DFT results

NiRh3O8 (space group Fmmm), neutral O vacancy, O-rich / r2SCAN / formation enthalpy 0.98 eV
Mo2WS5Te (space group P3m1), antimony-on-tellurium substitution, 1 out of 7 / rVV10 (remark: doubtful: the moment doesn't fit the electron count, so bands are partly filled on this k-mesh) / net spin magnetisation per cell 0.553 Bohr magnetons / maximum atom-resolved spin moment 0.061 Bohr magnetons
SnInNa2Cl5 (space group Cmc21) / r2SCAN+rVV10 / formation energy from the elements -1.50 eV per atom
KLi2(OH)3 (space group P21/m) / r2SCAN+rVV10 / E_hull 0.0 meV/atom / E_coh per atom 3.82 eV per atom / volumetric mass density 2.09 g cm⁻³